Calculated properties

Sr2YBiCu2O7 (Ima2) by DFT (r2SCAN) → shear modulus of elasticity 58.9 GPa, elastic modulus 151 GPa, Poisson's ratio σ 0.28, crystal density 6.60 g/cm^3, bulk modulus B 111 GPa, universal anisotropic index 0.49
InSn3Bi (P21/m), (100) surface plane, 7.7 Å film by mBEEF (remark: doubtful: it includes the strain energy of another functional's geometry) → surface energy γ 0.27 J m⁻²